DFT results

* Mg1 P1 Pd1 (P21/m): r2SCAN bare Drude plasma energy 3.24 eV, smallest eigenvalue of the unscreened plasma frequency tensor 2.37 eV, energy of the lowest plasmon mode 17.69 eV, solar absorptance αs (opaque) 52 %, T_vis of a 10 nm film 50 %, width of the energy range where the principal components of Re ε differ in sign 0.00 eV
* Ni1 Si1 (Pmmn), Mg-on-Ni substitution, 1 in every 16 substituted: r2SCAN substitution energy E_sub 2.71 eV
* C10H17N7O2 (P-1): r2SCAN+rVV10 mean Bader effective charge QB of C 0.67 e, mean Bader effective charge QB of H 0.07 e, mean Bader effective charge QB of O -0.54 e, mean Bader effective charge QB of N -0.96 e
* MgWO4 (010)–Pd (111) interface: r2SCAN+rVV10 (remark: this method failed a lab check: a work of adhesion's change between two substrates) interfacial cleavage energy 0.860 J/m², work of adhesion (limited to the metal's work of cohesion) 0.861 J/m², contact angle 123 deg